Calculated properties

Crystal  Symmetry  Method  Result
Zn4Ag5Ta  P4/mmm, No. 123  r2SCAN  volume 15.9 Å³ per atom
IrY3Ca  P2_1/m, No. 11  r2SCAN  states at Fermi level with spin-orbit coupling 0.85 per eV per atom; cohesive energy with spin-orbit coupling 4.57 eV/atom
interface of AlxGa1−xAs (x = 0.1875) with AlxGa1−xAs (x = 0.3125), (001) orientation, at the in-plane lattice constant of GaAs  -  HSE06 + spin-orbit coupling  electron barrier from the first layer into the second 0.112 eV; hole barrier from the first layer into the second 0.0723 eV; calculated first layer's gap 1.53 eV; calculated second layer's gap 1.72 eV
Zn4PtPd2  Cmmm, No. 65  r2SCAN  interband ε2 (0.5 eV) 56; interband ε2 (0.75 eV) 52; interband ε2 (1 eV) 55; interband ε2 (1.25 eV) 33; interband ε2 (1.5 eV) 21; interband ε2 (2 eV) 11